Computed values

According to r2SCAN meta-GGA, Mg3HgN2O (space group P4/mmm) has a unit-cell volume of 82.92 Å³ and a number of formula units Z of 1. At the r2SCAN+rVV10 level, Ag1 Hg2 In1 Se4 (space group I$\bar{4}$2m, No. 121) shows a unit-cell volume of 452.8 Å³ and a number of formula units Z of 2. According to r2SCAN+rVV10, Mg2 P3 Sr2 (space group C2/m, No. 12) has a unit-cell volume of 667.0 Å³, a number of formula units Z of 4 and a volume per atom of 23.82 Å³. According to MS0, zinc-blende HgSe (space group F$\bar{4}$3m, No. 216) has a unit-cell volume (Z = 4) of 233.6 Å³ and a volume per atom of 29.20 Å³. According to AM05+U, O3 Sn1 Zn1 (space group Amm2, No. 38) has a unit-cell volume of 164.1 Å³ and a number of atoms in the cell of 10. At the DFT (PBEsol) level, Co3Ag3Sn2 (space group Pmm2) shows a unit-cell volume (Z = 1) of 123.2 Å³. At the r2SCAN+U+rVV10 level, K1 Mo2 Na1 O10 W1 (space group P2$_{1}$2$_{1}$2$_{1}$, No. 19) shows a unit-cell volume (60 atoms) of 833.4 Å³. According to r2SCAN meta-GGA, florenskyite (TiFeP) has a unit-cell volume (Z = 4) of 150.8 Å³ and a volume per atom of 12.57 Å³. According to MACE-MPA-0 (machine-learned potential), B1 Br1 O3 Sn2 (space group P321, No. 150) has a unit-cell volume of 137.0 Å³ and a number of atoms in the cell of 7. At the r2SCAN meta-GGA level, Ni5 Ru4 (space group I4/mmm, No. 139) shows a unit-cell volume of 214.6 Å³, a number of atoms in the cell of 18 and a volume per atom of 11.92 Å³. According to r2SCAN meta-GGA, Ge3 Mg1 Mn4 (space group P4/nmm, No. 129) has a unit-cell volume (48 atoms) of 792.0 Å³ and a volume per atom of 16.50 Å³. At the DFT (PBEsol) level, CaTl2Te4 (space group Cccm) shows a unit-cell volume (28 atoms) of 936.4 Å³ and a volume per atom of 33.44 Å³. According to r2SCAN meta-GGA, ordered Cd$_{0.25}$Hg$_{0.75}$Te (space group I$\bar{4}$2m, No. 121) has a unit-cell volume of 568.0 Å³ and a number of atoms in the cell of 16. According to r2SCAN+rVV10, Be2 Bi1 Cu4 Mn3 (space group P4/nmm, No. 129) has a unit-cell volume of 275.0 Å³ and a number of formula units Z of 2. At the HSE06 hybrid DFT level, Pb3CdSnS5 (space group R3m) shows a unit-cell volume (hexagonal axes, 30 atoms) of 743.0 Å³. At the r2SCAN meta-GGA level, Cd1 Ga4 S1 Sb4 (space group R3m, No. 160) shows a unit-cell volume (hexagonal axes) of 846.0 Å³ and a number of formula units Z of 3. At the BEEF-vdW level, Ag1 Pt1 Ru1 Ti1 (space group Pmmm, No. 47) shows a unit-cell volume of 62.35 Å³, a number of formula units Z of 1 and a volume per atom of 15.59 Å³. According to r2SCAN meta-GGA, Dy1 Se3 Tl3 (space group P2$_{1}$/m, No. 11) has a unit-cell volume (14 atoms) of 457.8 Å³ and a volume per atom of 32.70 Å³. At the r2SCAN+rVV10 level, Cl1 Rh1 Se3 Si1 (space group R$\bar{3}$, No. 148) shows a unit-cell volume (hexagonal axes) of 878.0 Å³, a number of formula units Z of 6 and a volume per atom of 24.39 Å³. At the r2SCAN meta-GGA level, Lu1 N2 Ta1 (space group P6$_{3}$/mmc, No. 194) shows a unit-cell volume (Z = 2) of 92.37 Å³. According to WC, In (space group Im-3m) has a unit-cell volume (2 atoms) of 52.64 Å³. At the r2SCAN meta-GGA level, Al1 Au3 Ga1 Sb5 (space group R3m, No. 160) shows a unit-cell volume (hexagonal axes) of 872.3 Å³ and a number of atoms in the cell of 30. According to SevenNet-0+D3(BJ) (machine-learned potential), C$_{6}$H$_{4}$BClF$_{3}$NO$_{2}$ (space group C2/c, No. 15) has a unit-cell volume of 1645 Å³ and a number of atoms in the cell of 144. According to DFT (PBEsol), As1 Co4 Sb3 Ti4 (space group P$\bar{4}$3m, No. 215) has a unit-cell volume of 190.4 Å³ and a number of formula units Z of 1.